Calculated properties

monoclinic ZrTi2Ni2Pd2As4 (space group Pm) | r²SCAN | E_hull: 20 meV atom⁻¹ | cohesive energy of the solid: 4.80 eV/atom | DOS at EF: 0.17 per eV per atom | bare Sommerfeld coefficient: 4.3 mJ/(mol K²) | theoretical density: 7.69 g/cm3
monoclinic Sc4Sb3 (space group C2/m) | r²SCAN | E_hull: 11 meV atom⁻¹ | cohesive energy of the solid: 4.42 eV/atom | DOS at EF: 0.60 per eV per atom | bare Sommerfeld coefficient: 9.94 mJ/(mol K²) | theoretical density: 5.17 g/cm3 | formation energy with SOC: -1.025 eV/atom
Zr2TiC2 (space group C2/m), (010) surface, 4.7 Å film | PBEsol+DMFT | Sommerfeld parameter γ: 12.305 mJ/(mol K²)
monoclinic Ni2Al9 (space group P2_1/c) | r²SCAN | E_hull: 10 meV atom⁻¹ | cohesive energy of the solid: 4.07 eV/atom | DOS at EF: 0.34 per eV per atom | bare Sommerfeld coefficient: 8.7 mJ/(mol K²) | theoretical density: 3.66 g/cm3
monoclinic La6BiAs3Te2 (space group C2/m) | r2SCAN+rVV10 | E_hull: 7 meV atom⁻¹ | cohesive energy of the solid: 5.30 eV/atom | DOS at EF: 0.39 per eV per atom | bare Sommerfeld coefficient: 11.0 mJ/(mol K²) | theoretical density: 6.61 g/cm3 | formation energy with SOC: -1.793 eV/atom
tetragonal Ti2AlSi2 (space group P4/mbm) | r²SCAN | E_hull: 71 meV atom⁻¹ | cohesive energy of the solid: 5.04 eV/atom | DOS at EF: 0.51 per eV per atom | bare Sommerfeld coefficient: 6.00 mJ/(mol K²) | theoretical density: 4.01 g/cm3
a-Zr–Ti–Ta–O (21.2 at.% Zr, 7.2 at.% Ti, 4.2 at.% Ta and 67.4 at.% O) | r2SCAN+rVV10 (remark: a learned potential made the glass) | vibrational entropy (300 K): 2.21 k_B per atom | ZPE: 70.4 meV atom⁻¹
tetragonal YTi2Ga2 (space group I4/mmm) | PBEsol+DMFT | Sommerfeld parameter γ: 26.830 mJ/(mol K²)
rhombohedral Mn2MoN (space group R3m), +2% biaxial (11-20) strain at constant perpendicular cell length | PBEsol+DMFT | Sommerfeld parameter γ: 29.424 mJ/(mol K²)
tetragonal Ti4CrMoCo2 (space group P4/mmm), 1/1 superlattice | PBEsol+DMFT | Sommerfeld parameter γ: 23.408 mJ/(mol K²)
monoclinic B3PAsSb (space group Cm) | GGA-PBEsol | softest optical mode frequency at q = 0 (negative if unstable): 145.3 1/cm | directionally averaged linear coefficient of thermal expansion (CTE) at 300 K: 3.713 ppm/K | heat-capacity-weighted average of the mode Grüneisen parameters at 300 K: 0.759 | CP(T = 300 K): 102.06 J/(mol K) | standard entropy at 298.15 K: 95.22 J/(mol K)
trigonal CaPuPd2P2 (space group P-3m1) | r²SCAN | E_hull: 0.0 meV atom⁻¹ | cohesive energy of the solid: 4.56 eV/atom | DOS at EF: 0.71 per eV per atom | bare Sommerfeld coefficient: 10.08 mJ/(mol K²) | theoretical density: 7.94 g/cm3 | formation energy with SOC: -1.177 eV/atom
tetragonal Y3Rh2Ir (space group P4/mmm) | r²SCAN | E_hull: 11 meV atom⁻¹ | cohesive energy of the solid: 5.94 eV/atom | DOS at EF: 0.36 per eV per atom | bare Sommerfeld coefficient: 5.04 mJ/(mol K²) | theoretical density: 9.22 g/cm3 | formation energy with SOC: -0.864 eV/atom
BaMg2ZnGa (space group I4mm) | r²SCAN | E_hull: 17 meV atom⁻¹ | cohesive energy of the solid: 2.22 eV/atom | DOS at EF: 0.54 per eV per atom | bare Sommerfeld coefficient: 6.40 mJ/(mol K²) | theoretical density: 4.12 g/cm3
tetragonal ScPd2Pt (space group P4/mmm) | r²SCAN | E_hull: 0.0 meV atom⁻¹ | cohesive energy of the solid: 5.44 eV/atom | DOS at EF: 0.60 per eV per atom | bare Sommerfeld coefficient: 5.68 mJ/(mol K²) | theoretical density: 11.97 g/cm3 | formation energy with SOC: -0.944 eV/atom
tetragonal La3Ni2S6 (space group I4/mmm), biaxial ε∥ = -1.2%, (001) plane | PBEsol+DMFT | Sommerfeld parameter γ: 30.90 mJ/(mol K²)
tetragonal Ni3Cu (space group P4/mmm), (1 1 0)-oriented surface, film 5.2 angstroms in thickness | PBEsol+DMFT | Sommerfeld parameter γ: 120.24 mJ/(mol K²)
Pt2Al | r²SCAN | volume change vs. the unreacted elements: -5.70 % | formation energy: -262.23 kJ/mol | energy relative to competing phases: -5.85 kJ/mol
monoclinic AlTiO2(BO3) (space group P2_1/c) | r2SCAN+U, harmonic, at constant volume | phonon heat capacity at 298 K in the harmonic approximation (r2SCAN+U): 124.8 J/(mol K)
Ba3N2 (space group P-3m1) | r2SCAN+rVV10 | E_hull: 84 meV atom⁻¹ | cohesive energy of the solid: 3.85 eV/atom | DOS at EF: 0.53 per eV per atom | bare Sommerfeld coefficient: 6.25 mJ/(mol K²) | theoretical density: 5.05 g/cm3; vs measured: Ba3N2 (phase not stated): density = 4.78 g/cm³ (298 K)
rhombohedral Ba2CoGa (space group R3m) | PBEsol+DMFT | Sommerfeld parameter γ: 11.332 mJ/(mol K²)
BaSrRhGe (space group R3m) | r2SCAN+rVV10 | E_hull: 66 meV atom⁻¹ | cohesive energy of the solid: 4.06 eV/atom | DOS at EF: 1.00 per eV per atom | bare Sommerfeld coefficient: 9.44 mJ/(mol K²) | theoretical density: 4.81 g/cm3
Mn2IrN (space group P-6m2) | PBEsol+DMFT | Sommerfeld parameter γ: 17.040 mJ/(mol K²)
hexagonal LaCrGe3 (space group P6_3/mmc) | r²SCAN | heat capacity at constant pressure (T = 300 K): 122.5 J/(mol K) | specific heat capacity at 300 K: 0.300 J g⁻¹ K⁻¹ | electronic contribution to the heat capacity: 1.0 J/(mol K)